Li2MgGa (space group P-43m) by r²SCAN → optical transmission window width above the lowest-energy plasmon 0.00 eV, photon-energy span of the hyperbolic band 0.00 eV, C* 26, CIE L* 73, CIELAB red–green component -14, b* value -22
BaNb3O8 (space group #38) by r²SCAN → optical transmission window width above the lowest-energy plasmon 1.94 eV, photon-energy span of the hyperbolic band 0.02 eV, C* 12, CIE L* 37, CIELAB red–green component -1, b* value -12
Ba4LaO4 (space group #87) by r²SCAN → optical transmission window width above the lowest-energy plasmon 1.48 eV, photon-energy span of the hyperbolic band 0.57 eV, C* 17, CIE L* 55, CIELAB red–green component 0.00, b* value 17